According to DFT-r2SCAN, Ca3Lu4O9 [R3] has a rms displacement at 298 K (Ca, c) of 0.096 Å, a rms displacement at 298 K (Ca, perpendicular to c) of 0.082 Å, a rms displacement at 298 K (Lu, c) of 0.064 Å, a rms displacement at 298 K (Lu, perpendicular to c) of 0.067 Å, a rms displacement at 298 K (O, c) of 0.092 Å and a rms displacement at 298 K (O, perpendicular to c) of 0.087 Å.
At the DFT-r2SCAN level, monoclinic Mg₆Pt₅Cu [P2/m, monoclinic] shows a shear modulus of 57.1 GPa, a Young's modulus of 149 GPa, a Poisson ratio of 0.30, a density of 10.6 g/cm³, a hydrostatic bulk modulus of 124 GPa and a universal anisotropy index of 1.2.
At the DFT-r2SCAN level, monoclinic FeB₂O₄ [C2/c, monoclinic] shows a formation energy of -2.20 eV/atom.
According to DFT-r2SCAN, the (0001) surface of Ba3Si6O12N2 [P-3] (remark: may be polar) has a surface energy of 1.34 J/m2.
At the DFT-r2SCAN level, orthorhombic Ag₆Au₅Sb [Immm, orthorhombic] shows a resistivity times mean free path along worst axis of 17.7 ×10⁻¹⁶ Ω m².
According to DFT-r2SCAN, fluorite-type CoSi2 [Fm-3m] (spin-orbit: if heavy) has a logarithmic mean energy of the phonons that couple in r2SCAN, with any correction for spin-orbit coupling of 27.4 meV, a London penetration depth without defects in r2SCAN, with any correction for spin-orbit coupling of 36 nm, a coherence length without defects in r2SCAN, with any correction for spin-orbit coupling of 1999 nm and a product of λ and the phonons' mean square energy in r2SCAN, with any correction for spin-orbit coupling of 438 meV².
According to DFT-r2SCAN, monoclinic Sr₄HfPbO₈ [P2/m, monoclinic] has a hole mass (harmonic mean over directions) of 2.443 m_e, a highest zone-centre vibration of the computed cell of 629.9 cm⁻¹ and an energy of mixing from Sr2HfO4 and Sr2PbO4 in the Pbam structure of 5.493 meV/atom.
At the DFT-r2SCAN level, KEr(SO4)2 [P21/c] shows a field gradient Vzz (K) of -2.55 ×10²¹ V/m², a field gradient's asymmetry (K) of 0.48, a quadrupole coupling size (K) of 3.72 MHz and a highest NQR line (K) of 1.93 MHz.
At the rVV10 level, trigonal WNbS₃Te [P3m1, trigonal] shows a lowest optical phonon at the zone centre (negative if imaginary) of 24.81 cm⁻¹.
According to ensemble Monte Carlo (on r²SCAN's valleys corrected by HSE06), orthorhombic In₄Al₃P₇ [Imm2, orthorhombic] (bands: hse06, direction: fastest, kelvin: 300, field: 100, length: 50) has a maximum drift velocity of electrons of 0.98 10⁷ cm/s, a field at which electrons reach 90% of their maximum velocity of 48 kV/cm, a fall of the electrons' velocity between the field of its maximum and twice that field of 7 %, a drift velocity of electrons at 100 kV/cm of 0.98 10⁷ cm/s, a mean energy of electrons at 100 kV/cm of 0.145 eV and a mean velocity of electrons over their first 50 nm at 100 kV/cm of 1.08 10⁷ cm/s.
According to DFT-r2SCAN, CaNi3PdB [P6/mmm] has a bulk modulus of 145 GPa.
According to DFT (LDA), In3Al4P7 [R3m] (+2.4% uniaxial strain along [1-100]) has a calculated band gap of 1.11 eV.
According to r²SCAN with HSE06 band edges, a Cr(Sc) center in wolframite-type ScNbO₄ has a transition level above valence band (0/-1) of 4.38 eV, a transition level below conduction band (0/-1) of 0.74 eV, a transition level above valence band (-1/-2) of 4.64 eV and a transition level below conduction band (-1/-2) of 0.49 eV.
According to DFT-r2SCAN, the (101̄) surface plane of monoclinic MoGeAs [C2/m, monoclinic] has a surface energy of 1.25 J/m2.
According to r²SCAN+rVV10, monoclinic C₃H₃BrN₂ [P2₁/c, monoclinic] has a calculated least direct gap of 4.41 eV.
At the DFT-r2SCAN level, Mg2Pt4In3 [Cmce] shows a field gradient Vzz (Mg) of -2.24 ×10²¹ V/m², a field gradient's asymmetry (Mg) of 0.98, a quadrupole coupling size (Mg) of 10.8 MHz and a highest NQR line (Mg) of 2.86 MHz.
At the DFT (LDA) level, rhombohedral ordered SnSe₀.₅S₁.₅ [R3̄m, rhombohedral] (+1.2% (0001) biaxial strain) shows a calculated band gap of 0.60 eV.
At the r²SCAN+rVV10 level, monoclinic Rb₂CeSc₂S₆ [C2/m, monoclinic] (T/K = 300) shows a lattice thermal conductivity (a) of 2.5 W/(m K), a lattice thermal conductivity (b) of 2.3 W/(m K) and a lattice thermal conductivity (c) of 1.6 W/(m K).
According to r²SCAN+rVV10, Pmmm KAuO₂(011) covered by I4/mmm Y₂BiO₂(101) (remark: this method failed a lab check: work of separation) has a work of separation of 1.77 J/m².
At the DFT-r2SCAN level, tetragonal NbNi₉Sb₂ [P4/mmm, tetragonal] shows a formation energy of -0.14 eV/atom.
At the r²SCAN+rVV10 level, orthorhombic C₂H₅ClZn [Pbca, orthorhombic] shows an electron mass (along c) of 0.91 m_e, an electron mass (along a) of 0.98 m_e and an electron mass (along b) of 1.0 m_e.
At the r²SCAN+rVV10 with HSE06 band edges level, a Teᵢ center in tetragonal ordered Mg₀.₂Cd₀.₈Te [I4̄m2, tetragonal] shows a zero phonon line (electron capture at charge +1) of 1.41 eV, a relaxation energy (electron capture at charge +1) of 0.22 eV, an emission peak if radiative (electron capture at charge +1) of 1.19 eV and an emission width at 300 K (electron capture at charge +1) of 0.26 eV.
According to DFT-HSE06, tetragonal Na₂CsNbO₄ [I4̄2m, tetragonal] (remark: without LO-TO splitting) has a highest zone-center phonon frequency of 831 cm-1.
According to DFT-r2SCAN, Mg2Ni2In [Immm] has an interband ε2 (3 eV) of 18 and an interband ε2 (5 eV) of 5.2.
According to DFT-r2SCAN, orthorhombic LaCoSn₂ [Cmcm, orthorhombic] has a field gradient Vzz (Co) of -3.22 ×10²¹ V/m², a field gradient's asymmetry (Co) of 0.10, a quadrupole coupling size (Co) of 32.7 MHz and a highest NQR line (Co) of 6.99 MHz.
According to HSE06 + SOC, rhombohedral As₂SeS₂ [R3̄m, rhombohedral] has a undoped conductivity over relaxation time (a, 600 K) of 0.00023 ×10¹⁸ per Ω m s, a undoped conductivity over relaxation time (a, 900 K) of 0.018 ×10¹⁸ per Ω m s, a undoped conductivity over relaxation time (c, 600 K) of 6.9e-05 ×10¹⁸ per Ω m s and a undoped conductivity over relaxation time (c, 900 K) of 0.0057 ×10¹⁸ per Ω m s.
At the DFT-r2SCAN level, monoclinic Cu₂InSe₂S [Cc, monoclinic] shows a mean Bader charge (Cu) of 0.52 e, a mean Bader charge (In) of 1.15 e, a mean Bader charge (Se) of -0.69 e and a mean Bader charge (S) of -0.82 e.
At the DFT-r2SCAN level, tetragonal FeCuSb [P4/nmm, tetragonal] shows a bulk modulus of 106 GPa.
At the r²SCAN with HSE06 band edges level, N on O's site in Ba2SrTeO6 [R-3] (remark: further charges may be stable) shows a transition level above valence band (0/-1) of 2.45 eV and a transition level below conduction band (0/-1) of 2.83 eV.
At the DFT-r2SCAN level, hexagonal MnAl₆Si₂ [P6̄2m, hexagonal] shows a largest atomic moment of 1.72 μB, a magnetisation of 0.00 T, a size of the spin polarisation at Fermi level of 0.00 % and a lead of parallel spins over the best other order of -14 meV per magnetic atom.
According to DFT-r2SCAN, monoclinic Tl₂CrZr₂S₆ [C2/m, monoclinic] has a net magnetic moment of 0.00 μB/atom.
At the r²SCAN+rVV10 level, monoclinic Sb₂F₇ [P2₁/m, monoclinic] shows a calculated least direct gap of 4.53 eV and a calculated band gap with spin-orbit coupling of 4.47 eV.